Computed values

When Fe2OSeI2 (space group P4mm) is calculated with PBE, the unit-cell volume (6 atoms) is 135.5 Å³ and the volume per atom is 22.58 Å³.
When wurtzite MgO (space group P63mc) is calculated with revPBE, the unit cell volume is 49.97 Å³ and the number of formula units Z is 2.
We ran r2SCAN on Si2 V3 W1 (space group Fmm2, No. 42) and found that its volume of the unit cell (Z = 4) is 322.9 Å³ and its volume per atom is 13.45 Å³.
We ran PBE on Ga2 P1 Sb1 (space group P3m1, No. 156) and found that its unit cell volume (4 atoms) is 101.0 Å³.
We ran r2SCAN on Mg1 N2 Ta1 (space group R$\bar{3}$m, No. 166) and found that its conventional cell volume (hexagonal axes) is 124.4 Å³ and its number of atoms in the cell is 12.
When Ba3(BO3)2 (space group C2/c) is calculated with PBEsol, the conventional cell volume (Z = 4) is 699.2 Å³.
We ran MACE-MPA-0 (machine-learned potential) on ZrSe$_{2}$ (zirconium(IV) selenide) (space group P4$_{2}$/nmc, No. 137) and found that its unit cell volume is 146.0 Å³, its number of formula units Z is 2 and its volume per atom is 24.33 Å³.
We ran PBE on Fe1 Ru1 (space group R$\bar{3}$m, No. 166) (remark: not the ground state) and found that its volume of the unit cell (hexagonal axes) is 76.63 Å³ and its number of formula units Z is 3.
When P1 Re1 S1 (space group Pmn2$_{1}$, No. 31) is calculated with r2SCAN, the volume of the unit cell is 91.38 Å³ and the number of atoms in the cell is 6.
We ran r²SCAN+rVV10 on HfBi2 (space group Pnnm) and found that its unit cell volume is 634.8 Å³, its number of atoms in the cell is 24 and its volume per atom is 26.45 Å³.
When Bi2 Ca3 O2 Sr2 (space group P$\bar{4}$m2, No. 115) is calculated with HSE06, the volume of the conventional unit cell (9 atoms) is 235.6 Å³ and the volume per atom is 26.18 Å³.
We ran PBE+D4 on Ga1 In1 Se2 (space group P$\bar{6}$m2, No. 187) and found that its unit-cell volume (8 atoms) is 214.4 Å³ and its volume per atom is 26.80 Å³.